Computed values

compound	symmetry	functional	result
GaO₃Sc	R3c, rhombohedral	DFT-PBE	volume of the unit cell (hexagonal axes, Z = 6) 330.6 Å³
tin sesquisulfide	C2/m, monoclinic	vdW-DF-cx	volume of the unit cell (10 atoms) 227.0 Å³; volume per atom 22.70 Å³
cubic perovskite barium tin oxide	-	PET-MAD-S 1.6 (machine-learned potential)	volume of the unit cell 70.47 Å³; number of atoms in the cell 5
lanthanum niobate	P2/c, monoclinic	DFT-PBEsol	volume of the unit cell (Z = 2) 162.1 Å³
C₅H₁₅B₁₀IO₂	P1̄, triclinic	r2SCAN+rVV10	volume of the unit cell 662.6 Å³; number of formula units Z 2
AmO₃Rb	Pm3̄m, cubic	DFT (r2SCAN)	volume of the unit cell 77.95 Å³; number of atoms in the cell 5; volume per atom 15.59 Å³
CrNbPt₁₄	P1̄, triclinic	DFT-PBEsol	volume of the unit cell (16 atoms) 239.2 Å³
La₂O₅Zn₂	Pnma, orthorhombic	DFT (r2SCAN)	volume of the unit cell 500.0 Å³; number of atoms in the cell 36
K3MoBr6	Fm-3m	DFT-PBE	volume of the unit cell (Z = 4) 1486 Å³; volume per atom 37.15 Å³
MgO₃Zn₂	I4̄m2, tetragonal	DFT (r2SCAN)	volume of the unit cell (12 atoms) 142.0 Å³; volume per atom 11.84 Å³
Ag₇Cu₂	C2/m, monoclinic	EAM (force field)	volume of the unit cell (18 atoms) 287.1 Å³
wurtzite boron phosphide	-	GFN1-xTB (tight binding)	volume of the unit cell 47.93 Å³; number of atoms in the cell 4; volume per atom 11.98 Å³
PdRhTe₂	P3̄m1, trigonal	DFT (r2SCAN)	volume of the unit cell (Z = 1) 83.84 Å³
Si	C2/m	hybrid DFT (HSE06)	volume of the unit cell (16 atoms) 334.4 Å³; volume per atom 20.90 Å³
antimony(III) oxychloride	P2₁/c, monoclinic	DFT (r2SCAN)	volume of the unit cell (36 atoms) 827.6 Å³
AlBe₆CuLi	P3m1, trigonal	DFT (r2SCAN)	volume of the unit cell (18 atoms) 171.7 Å³
As₂BaRh	R3̄m, rhombohedral	N12	volume of the unit cell (hexagonal axes) 261.6 Å³; number of formula units Z 3; volume per atom 21.80 Å³
AlF₇Mn	Imma, orthorhombic	DFT (r2SCAN)	volume of the unit cell 445.3 Å³; number of formula units Z 4
Fe4Si3Ge	Im-3m	TPSS	volume of the unit cell 170.1 Å³; number of formula units Z 2
Au₃Fe₂Ni₃	Pmmm, orthorhombic	DFT-PBEsol	volume of the unit cell (8 atoms) 106.2 Å³
galena (PbS)	Fm-3m	rVV10	volume of the unit cell 219.1 Å³; number of atoms in the cell 8; volume per atom 27.39 Å³
BrCl₃Pt₂	Cmc2₁, orthorhombic	hybrid DFT (HSE06)	volume of the unit cell 760.8 Å³; number of atoms in the cell 24
Mg3MnSe4	P-4m2	r2SCAN+rVV10	volume of the unit cell 205.4 Å³; number of atoms in the cell 8
CoFe₃Si₄	R3, rhombohedral	DFT-PBE	volume of the unit cell (hexagonal axes) 265.2 Å³; number of formula units Z 3
Cd₃S₂Se	P4̄m2, tetragonal	hybrid DFT (HSE06)	volume of the unit cell (12 atoms) 320.1 Å³; volume per atom 26.67 Å³
AuF₂Na	P2₁/m, monoclinic	DFT (r2SCAN)	volume of the unit cell 111.4 Å³; number of formula units Z 2
AgBaBi	P6₃/mmc, hexagonal	DFT (LDA)	volume of the unit cell 185.3 Å³; number of formula units Z 2; volume per atom 30.88 Å³
BaCaO₁₂Pb₂Sn₄	P4/mmm, tetragonal	SevenNet-0 (machine-learned potential)	volume of the unit cell 281.0 Å³; number of atoms in the cell 20
N₂SiTi₃	P6₃/mmc, hexagonal	DFT (r2SCAN)	volume of the unit cell 135.7 Å³; number of formula units Z 2
hexagonal germanium oxide	-	DFT-PBEsol	volume of the unit cell (9 atoms) 122.6 Å³
Ba₇Bi₂Ni	Cmc2₁, orthorhombic	r2SCAN+rVV10	volume of the unit cell (Z = 4) 1794 Å³
O₆Sc₃Tm	Ibca, orthorhombic	DFT (r2SCAN)	volume of the unit cell 993.6 Å³; number of formula units Z 8